First-principles data

Crystal, Space group, Functional, Result
trigonal Mo3MnAl2C2, P3m1, r2SCAN meta-GGA, volume of the conventional unit cell 102.1 Å³; number of formula units Z 1
orthorhombic Rb2LiBi, Cmcm, r2SCAN+rVV10, volume of the unit cell 647.5 Å³; number of atoms in the cell 16; volume per atom 40.47 Å³